Computed values

[hybrid DFT (HSE06)] GaN (gallium nitride), complex of F on the N site and S on the N site: pair binding energy (positive = bound) for Fermi level at the valence band maximum = -0.87 eV, pair binding energy (positive = bound) for Fermi level in the middle of the gap = -0.87 eV, pair binding energy (positive = bound) for Fermi level at the conduction band minimum = 0.85 eV, pair binding energy (positive = bound) for neutral pair from neutral constituents = 0.85 eV
[r2SCAN+rVV10 with HSE06 band edges] film of rhombohedral InF₃ (101̄4) on cubic Cs₂TeBr₆ (100): VBO (InF₃ − Cs₂TeBr₆) = -3.81 eV, CBO (InF₃ − Cs₂TeBr₆) = 0.19 eV
[HSE03] CaMgZn₂In intermetallic (I4̄m2, tetragonal), on the lattice of CaMgZn2Al: min. optical phonon freq. at Γ (imag. as negative) = 97.63 1/cm
[r2SCAN+SOC] As₂Bi₄S₃ (P3̄m1, trigonal) (remark: The undoped crystal's own electrons and holes change the coefficient by 10 μV/K or more up to 10¹⁹ per cm³ at 300 K, up to 10²⁰ at 600 K and up to 10²⁰ at 900 K, and the second set's often at heavier doping and lower temperature too. Those values hang on the gap, and on giving electrons and holes the same relaxation time. r2SCAN usually makes a gap too narrow. HSE06 gives these bands a gap of 0.10 eV): intrinsic Seebeck coefficient at 300 K with DOS scattering = -88 uV/K, intrinsic Seebeck coefficient at 600 K with DOS scattering = -84 uV/K, intrinsic Seebeck coefficient at 900 K with DOS scattering = -87 uV/K
[r2SCAN+rVV10] NaTlCa₂Cl₆ (sodium thallium calcium chloride) (R3, rhombohedral): effective mass of electrons in the (001) plane = 1.3 mₑ, effective electron mass in the c direction = 0.65 mₑ
[DFT (r2SCAN)] Na₇Al₃O₈ (sodium aluminum oxide) (P1̄, triclinic): elastic stiffness constant C11 = 128 GPa, elastic stiffness constant C12 = 43.1 GPa, elastic stiffness constant C13 = 39.6 GPa, elastic stiffness constant C22 = 126 GPa, elastic stiffness constant C23 = 40.6 GPa, elastic stiffness constant C33 = 117 GPa
[MACE-MPA-0+D3(BJ) (machine-learned potential)] LiLaTe₂ (lithium lanthanum telluride) (R3̄m, rhombohedral): polycrystalline shear modulus in the Voigt-Reuss-Hill approximation = 20.21 GPa, Young's modulus (Voigt–Reuss–Hill average) = 51.07 GPa, elastic modulus C11 = 66.66 GPa, elastic modulus C12 = 22.32 GPa, elastic modulus C13 = 22.78 GPa, elastic modulus C33 = 55.90 GPa
[r2SCAN+rVV10 with HSE06 band edges] Fe(110) on ZrO2(111) (baddeleyite structure): φ_Bn = 1.15 eV
[DFT (r2SCAN)] CFeGe₂MnSc₂ (Cm, monoclinic): elastic stiffness constant C46 = 0.5 GPa
[hybrid DFT (HSE06)] Fr₂AgBiF₆ (francium silver bismuth fluoride) (Fm3̄m, cubic): calculated VBM–CBM gap = 4.38 eV
[DFT (r2SCAN)] La₂MnIr₃Ge₄ (lanthanum manganese iridium germanide) (P4̄m2, tetragonal): first-neighbor distance r(Ir–Ge) = 2.49 Å, first-neighbor distance r(Mn–Ge) = 2.57 Å, first-neighbor distance r(La–Ir) = 3.27 Å
[DFT (r2SCAN)] TiNbRu₂ intermetallic (P4/mmm, tetragonal): real dielectric function ε_1(633 nm) = 16, ε″(633 nm) = 31
[DFT (r2SCAN)] AlBaO₆PrTi (P4mm, tetragonal), (201) surface plane: specific surface energy = 1.37 J/m²
[WC] Ca₂RuNiGe₂ (calcium ruthenium nickel germanide) (P4̄m2, tetragonal): near-Fermi-level density of states (DOS, window half-width ≈ 0.2 eV) = 0.643 states/eV per atom
[DFT (r2SCAN)] CaGe₂O₆Sr (Pmma, orthorhombic), 2 + 2 superlattice: calculated VBM–CBM gap = 1.30 eV
[HSE06+SOC] PbSe3 (P21/m), holes: maximum PF/τ at 300 K = 24 ×10¹⁰ W/(m K² s), maximum PF/τ at 600 K = 54 ×10¹⁰ W/(m K² s), maximum PF/τ at 900 K = 77 ×10¹⁰ W/(m K² s)